Computed values

* tetragonal Ca2MgIn3Zn6 (space group I4mm): PET-OMAD-S (machine-learned potential) maximum phonon frequency at Γ (simulation cell) 211.8 1/cm
* orthorhombic NaHClF (space group Pmn2_1): DFT-PBEsol (remark: doubtful: two programs disagree under PBEsol) maximum phonon frequency at Γ (simulation cell) 2255 1/cm